Simulation summary

- lanthanum lutetium aluminum oxide (La2LuAlO6) (R-3): PET-OMat-S (machine-learned potential) unit cell volume (hexagonal axes) 387.1 Å³, number of atoms in the cell 30, volume per atom 12.90 Å³
- TiNb(PO4)3 (R3c): HSE06 unit cell volume (hexagonal axes, Z = 6) 1415 Å³
- CdHg4Se5 (I-4m2): r2SCAN+D4 unit cell volume (20 atoms) 583.9 Å³, volume per atom 29.19 Å³
- rock-salt strontium sulfide: PBEsol unit cell volume 212.6 Å³, number of atoms in the cell 8
- Zr-Au-Ga compound ZrAu2Ga (I4/mmm): r2SCAN+SOC unit cell volume 144.6 Å³, number of formula units Z 2
- zirconium germanate (Pmn21): MACE-MPA-0 (machine-learned potential) unit cell volume (Z = 2) 225.0 Å³, volume per atom 18.75 Å³
- rubidium mercury telluride (Rb2HgTe) (Fm-3m): r²SCAN unit cell volume 642.0 Å³, number of atoms in the cell 16
- potassium rubidium iodide (K3RbI4) (Cmmm): r²SCAN unit cell volume 738.1 Å³, number of formula units Z 2
- scandium gold tin germanide (Sc2Au2SnGe) (P-4m2): r²SCAN unit cell volume 128.2 Å³, number of formula units Z 1, volume per atom 21.37 Å³
- TaNbSnO6 (C2): r2SCAN+D3(BJ) unit cell volume 462.6 Å³, number of atoms in the cell 36
- Ba2Pd2Ge (Fdd2): r2SCAN+rVV10 unit cell volume (Z = 8) 1027 Å³, volume per atom 25.67 Å³
- WSSe (Pmma): rVV10 unit cell volume 240.1 Å³, number of atoms in the cell 12, volume per atom 20.01 Å³
- titanite-type CaGe2O5 (C2/c): HSE06 unit cell volume (Z = 4) 366.3 Å³, volume per atom 11.45 Å³
- Co-Cu-Al compound CoCu3Al8 (C2): PBE unit cell volume 350.1 Å³, number of atoms in the cell 24
- tungsten boride (W3B2) (Cmmm): r²SCAN unit cell volume (10 atoms) 114.7 Å³
- Hf4Ta4Mn7Ru (P-43m): SevenNet-l3i5 (machine-learned potential) unit cell volume (Z = 1) 246.2 Å³